Task: estimate the r²SCAN result for Y4RuPd2 (space group R-3m).
Answer: spectral position of the reflectivity minimum 570 nm and reflectivity at the dip wavelength 44 %

Q: What does r²SCAN give for Pt₂AuIn (space group No. 123)?
A: The elastic shear modulus is 62.2 GPa, the tensile modulus is 168 GPa, the Poisson's ratio σ is 0.35, the crystallographic density Dx is 17.4 g cm⁻³, the incompressibility K is 191 GPa and the universal anisotropy factor AU is 0.33.

Task: estimate the r²SCAN result for Ti₂TaMoCu₂ (space group No. 99).
Answer: bulk modulus B 169 GPa

Task: estimate the HSE06 + SOC result for holes in BiGa₂O₂(AsO₄) (space group No. 15).
Answer: absolute Seebeck coefficient S(T = 300 K) at doping level N = 1e+18 cm⁻³ 701 μV K⁻¹, absolute Seebeck coefficient S(T = 300 K) at doping level N = 1e+19 cm⁻³ 503 μV K⁻¹, absolute Seebeck coefficient S(T = 300 K) at doping level N = 1e+20 cm⁻³ 306 μV K⁻¹ and absolute Seebeck coefficient S(T = 300 K) at doping level N = 1e+21 cm⁻³ 122 μV K⁻¹